Computed values

Crystal	Symmetry	System	Method	Bethe-Salpeter binding energy E_b of the first singlet exciton [eV]	Energy of the first bright exciton relative to the lowest singlet exciton [meV]	Energy of the first non-dark singlet exciton relative to the lowest singlet [meV]	First bright exciton's total oscillator strength [per nm³]	Oscillator strength f of the lowest-energy bright exciton, maximized over light polarization [per nm³]	Exciton singlet–triplet splitting [meV]
NH₄Na₂Tl₃Be₂InAlF₁₄	P1	gap: G0W0	the Bethe-Salpeter equation (on r2SCAN's bands)	1.229	0.000	0.000	1.65	4.9	1620.7